| formula | method | Voigt–Reuss–Hill shear modulus [GPa] | Hill Young's modulus E_H [GPa] | elastic modulus C11 [GPa] | elastic modulus C12 [GPa] | elastic modulus C44 [GPa] | Poisson's ratio ν_H in the Hill approximation |
|---|---|---|---|---|---|---|---|
| B1 barium selenide | PET-OMAD-S (machine-learned potential) | 20.59 | 52.54 | 89.51 | 13.88 | 13.37 | 0.276 |